Calculated properties

Calculations on orthorhombic CdGa$_{11}$Sc$_4$ (Amm2) (two dopants in close proximity) with r²SCAN yield a shortest Cd–Cd distance of 2.914 Å.